Calculated properties

At the HISS level, TiRhCu4 (F-43m) shows a unit cell volume (Z = 4) of 302.2 Å³.

According to PBEsol, Na4Lu4SeS7 (R3m) has a cell volume (hexagonal axes, 48 atoms) of 1032 Å³ and a volume per atom of 21.49 Å³.

At the PBEsol level, RuCu (R-3m) shows a volume of the conventional unit cell (hexagonal axes, Z = 3) of 75.68 Å³.

At the r2SCAN level, Sr2Ag8ZnHg (P-6m2) shows a unit cell volume of 260.6 Å³ and a number of formula units Z of 1.

According to PBE, MgPdSn (Pnma) has a unit-cell volume of 241.7 Å³, a number of formula units Z of 4 and a volume per atom of 20.14 Å³.

According to r2SCAN+rVV10, ZrRu4Ga3 (P4/mmm) has a unit cell volume of 114.2 Å³ and a number of atoms in the cell of 8.

At the SevenNet-l3i5+D3(BJ) (machine-learned potential) level, ScTaO4 (P-4m2) shows a unit cell volume (6 atoms) of 63.00 Å³.

At the PBE level, LiBiO3 (R-3c) shows a unit cell volume (hexagonal axes, 30 atoms) of 372.9 Å³.